K2MnCr2S6 [C2/m] by r2SCAN meta-GGA => mean Bader atomic volume of potassium 21.2 Å3, mean Bader atomic volume of manganese 9.3 Å3, mean Bader atomic volume of chromium 9.7 Å3, mean Bader atomic volume of sulfur 26.9 Å3
Ba2MnHfSe5 [Cmc21] by r2SCAN+rVV10 => Ba 5p PDOS per atom integrated over occupied states 6.0, occupied Ba 5p band centre relative to the VBM -12.44 eV, Mn 3d PDOS per atom integrated over occupied states 5.3, occupied Mn 3d band centre relative to the VBM -2.37 eV, Hf 5d PDOS per atom integrated over occupied states 2.6, Se 4p PDOS per atom integrated over occupied states 5.0
Ca4PdIn [C2/c], (110) surface, 14.5 Å film by DFT (PBEsol) => theoretical band-gap energy 0.0 eV
RbCuMnTe2 [I-4m2], +1.2% uniaxial strain along [001] by HSE12s => theoretical band-gap energy 2.0 eV
Y3Pd4Al2 [C2/m] by r2SCAN meta-GGA => L* 79, a* -1, CIELAB b* (+ yellow, − blue) 15, C* value in CIELAB color space 15
Sr2Ge2Bi [Cmmm] by r2SCAN+rVV10 => elastic tensor component C11 66.5 GPa, elastic tensor component C12 45.2 GPa, elastic tensor component C13 30.4 GPa, elastic tensor component C22 99.5 GPa, elastic tensor component C23 9.2 GPa, elastic tensor component C33 79.7 GPa
MoMnPt6 [P4/mmm] by r2SCAN meta-GGA => volume 15 Å^3/atom
V (100) (Im-3m)/ZnGa2O4 (100) (Fd-3m) by r2SCAN+rVV10 => minimum atom–atom distance between film and substrate 1.91 Å, interface dipole -1.37 eV
BiRuO4 [P21/c] by r2SCAN meta-GGA => volume 13 Å^3/atom
LuSiO2N [C2/c], (11-1) surface by r2SCAN meta-GGA => E_surf 1.4 J/m2
Ba2Zn3As2O2 [I4/mmm] by r2SCAN shifted to the HSE06 gap => static refractive index n(0) 2.87, ion-clamped dielectric constant 8.23, refractive index at 589 nm 3.16, birefringence Δn at long wavelengths 0.001, birefringence (λ = 589 nm) 0.223, direct absorption onset at α = 1 μm⁻¹ 1.28 eV
BaYCu2Pb2 [P-3m1] by DFT-LDA => theoretical band-gap energy 0.0 eV